Simulation summary

Within rVV10, CS2 [Pa-3] is found to have a cell volume (12 atoms) of 307.0 Å³.
InSbSe3 [Pnma] was studied in PET-OMAD-S (machine-learned potential), where its cell volume equals 528.8 Å³, its number of formula units Z equals 4 and its volume per atom equals 26.44 Å³.
Within r2SCAN+rVV10, ScIn3N4 [Cm, no. 8] is found to have a cell volume of 242.6 Å³ and a number of atoms in the cell of 16.
RuPt4NiAl4 [Amm2, no. 38] was studied in PET-OMat-S (machine-learned potential), where its cell volume equals 298.1 Å³ and its number of atoms in the cell equals 20.
Pb2AlTaO6 [Pmm2, no. 25] was studied in DFT-HSE06, where its cell volume equals 121.9 Å³ and its number of formula units Z equals 1.
Ga3AlN2As2 [Cm] was studied in PET-MAD-S 1.6 (machine-learned potential), where its cell volume (16 atoms) equals 262.4 Å³.
In2WO4 [P-3m1, no. 164] was studied in DFT-HSE06, where its cell volume (Z = 2) equals 285.2 Å³.
Within DFT-PBEsol, V3Co2Ir [C2/m] is found to have a cell volume of 144.5 Å³, a number of atoms in the cell of 12 and a volume per atom of 12.04 Å³.